Calculated properties

WAs (I41md) was studied in revTPSS, where its unit cell volume (8 atoms) equals 128.4 Å³.